PtBr₂ [R3̄m]
functional: r²SCAN+rVV10
Pt–Br nearest-neighbor distance: 2.45 Å

ZrTaNb₁₄ [Cmmm]
functional: DFT-r2SCAN
shortest Nb–Nb distance: 2.78 Å
Ta–Nb nearest-neighbor distance: 2.89 Å
Zr–Nb nearest-neighbor distance: 2.89 Å